Simulation summary

ZrMo2SnSe8 (P2/m) / r²SCAN / density of states within about 0.4 eV of the Fermi level 0.413 states/eV per atom
NbMoSe3Te (P-3m1), Sb substituting for Te, 1 in 6 / r2SCAN+rVV10 / density of states within about 0.4 eV of the Fermi level 0.446 states/eV per atom
C$_{21}$H$_{12}$OSe$_{2}$ (P2/c, No. 13) / r2SCAN+D3(BJ) / hole mass (harmonic mean over directions) 1.272 m_e
ScTi$_{2}$N (Cmmm, No. 65) / r²SCAN / absorption of a small sphere in water (400 to 700 nm) 22 μm²/μm³ / absorption of a small sphere in water (700 to 1350 nm) 5.4 μm²/μm³
Zr$_{4}$Rh$_{7}$Si$_{6}$ (Im$\bar{3}$m, No. 229) / r2SCAN with the coupling to phonons / Sommerfeld coefficient γ in r2SCAN, with any correction for spin-orbit coupling 17.52 mJ/(mol K²)
Zn2TeSe (I-42d), (001) surface, ending in half a plane of Zn over TeSe, from the bulk band edges / r2SCAN+rVV10 / surface ionization energy 5.35 eV
GaP, Si-N pair ($\mathrm{Si_{Ga}}$–$\mathrm{N_{P}}$) / HSE / binding energy (positive if they attract) (N_P(0) + Si_Ga(+1) → N_P–Si_Ga(+1)) -0.07 eV / binding energy (positive if they attract) (N_P(0) + Si_Ga(+1) + e⁻ → N_P–Si_Ga(0)) 0.40 eV / binding energy (positive if they attract) (N_P(0) + Si_Ga(+1) + 2 e⁻ → N_P–Si_Ga(-1)) 0.80 eV
Cu$_{2}$TeBr$_{6}$ (R$\bar{3}$, No. 148), isolated sheet, 2 ML / HSE06+D3 / cleavage energy 0.18 J/m2
TlSrF$_{5}$ (C2/c, No. 15), evaluated at temperature T = 300 K / r²SCAN / lattice thermal conductivity 1.5 W/(m K) / isotopically pure lattice thermal conductivity 1.5 W/(m K) / lattice thermal conductivity in 100 nm grains 1.4 W/(m K) / lattice thermal diffusivity 0.54 mm²/s / isochoric heat capacity 2.75 MJ/(m³ K) / heat capacity weighted anharmonic linewidth percent of frequency 6.7
CaHg$_{2}$CdF$_{8}$ (I$\bar{4}$m2, No. 119) / r²SCAN / electron mass (in the ab plane) 0.46 m_e / electron mass (along c) 0.47 m_e
half-Heusler LaPdBi / r2SCANh / bulk modulus 78 GPa
Mn$_{2}$CrTaO$_{6}$ (R3, No. 146), evaluated at temperature T = 600 K / r2SCAN+U / lattice thermal conductivity (a) 2.9 W/(m K) / lattice thermal conductivity (b) 2.9 W/(m K) / lattice thermal conductivity (c) 3.0 W/(m K)
Mg$_{2}$Ru$_{5}$AlP$_{2}$ (P4/mbm, No. 127), 99Ru Mössbauer spectrum / r²SCAN / mean isomer shift against Ru metal -0.48 mm/s
Sr6Ti5O14(O2)2 (P21/c) / r2SCAN+U / shear modulus 75 GPa / Young's modulus 190 GPa
Al$_{0.8125}$Ga$_{0.1875}$As$_{0.0625}$Sb$_{0.9375}$/Al$_{0.125}$Ga$_{0.875}$Sb heterojunction on GaSb(001) / HSE06 + spin-orbit coupling / electron barrier from the first layer into the second -0.368 eV / hole barrier from the first layer into the second -0.348 eV / theoretical first layer's gap 1.432 eV / theoretical second layer's gap 0.716 eV
CaVZnF$_{6}$ (P312, No. 149), in the SrVZnF$_{6}$ lattice / HSE / largest spin moment on one atom 2.481 μB
Pd$_{5}$CuZn$_{3}$ (I4mm, No. 107) / r²SCAN / density 10.54 g/cm³ / energy above competing phases 9 meV/atom / cohesive energy 3.67 eV/atom / states at Fermi level 0.23 per eV per atom
MgSi (P2$_{1}$/m, No. 11) / r²SCAN / states at the Fermi level 0.19 per eV per atom
Pt$_{9}$CuZn$_{2}$ (P4/mmm, No. 123), neutral Cu antisite on the Pt site (site 1 of 4), cell size N$_{atoms}$ = 48 / rev-vdW-DF2 / density of states within about 0.4 eV of the Fermi level 0.780 states/eV per atom
ScCoAl (Pnma, No. 62) / r²SCAN / mean Bader charge (Sc) 1.48 e / mean Bader charge (Co) -2.40 e / mean Bader charge (Al) 0.93 e
Mg$_{2}$MnSbO$_{6}$ (P1, No. 1) / r2SCAN+U and HSE06 (remark: signs depend on the cell's orientation) / piezoelectric strain coefficient (d11) -0.2 pC/N / piezoelectric strain coefficient (d12) 0.8 pC/N / piezoelectric strain coefficient (d13) -0.1 pC/N / piezoelectric strain coefficient (d14) 0.8 pC/N / piezoelectric strain coefficient (d15) 2.2 pC/N / piezoelectric strain coefficient (d16) 0.0 pC/N
WP$_{4}$ (C2/c, No. 15), As replacing P (next to 2 P and 2 W), 1 in every 24 substituted / r²SCAN / substitution energy 0.61 eV
AgInGa$_{2}$ (Pmm2, No. 25), in the AgInSn$_{2}$ lattice / optB88-vdW / theoretical band gap 0.00 eV
ordered Ga$_{0.5}$Al$_{0.5}$Sb (R3m, No. 160) / r2SCAN+rVV10 / mean electron mass 0.07 m_e
NaMnSi$_{2}$O$_{6}$ (C2/c, No. 15) / r2SCAN+U / energy above hull 0.0 meV/atom / density 3.59 g/cm³; vs experiment: density = 3.51 g/cm³ (clinopyroxene)
MgAl$_{2}$Se$_{4}$ (R$\bar{3}$m, No. 166) / r2SCAN+rVV10 / thermal pressure at 300 K (a) 1.2 MPa/K / thermal pressure at 300 K (b) 1.2 MPa/K / thermal pressure at 300 K (c) 0.61 MPa/K
6H SiC (10$\bar{1}$0)/PbSe (100) interface / r2SCAN+rVV10 with HSE06 band edges / valence offset (film less substrate) -1.35 eV
Mg$_{6}$RhCu$_{2}$ (P$\bar{3}$m1, No. 164) / r²SCAN / electrons per atom (filled shells, Rh 4d) 9.0 / band centre from the Fermi level (filled shells, Rh 4d) -2.01 eV / electrons per atom (filled shells, Cu 3d) 9.9 / band centre from the Fermi level (filled shells, Cu 3d) -3.10 eV
ordered Hf$_{0.5}$Zr$_{0.5}$ZnGa (P$\bar{3}$m1, No. 164) / r²SCAN / quadrupole coupling size (Zr) 43.5 MHz / highest NQR line (Zr) 13.0 MHz / field gradient Vzz (Zn) 3.21 ×10²¹ V/m² / field gradient's asymmetry (Zn) 0.00 / quadrupole coupling size (Zn) 9.46 MHz / highest NQR line (Zn) 2.84 MHz
Sr$_{4}$RhTaO$_{8}$ (Cmmm, No. 65) / r²SCAN / field gradient Vzz (Rh) -3.45 ×10²¹ V/m² / field gradient's asymmetry (Rh) 0.07 / field gradient Vzz (Ta) 7.01 ×10²¹ V/m² / field gradient's asymmetry (Ta) 0.13 / quadrupole coupling size (Ta) 537 MHz / highest NQR line (Ta) 115 MHz
Mn3OF5 (Cmmm) / r2SCAN+U / energy of formation -2.74 eV/atom
CePa$_{8}$ (I4/mmm, No. 139) / r²SCAN / energy of formation 0.04 eV/atom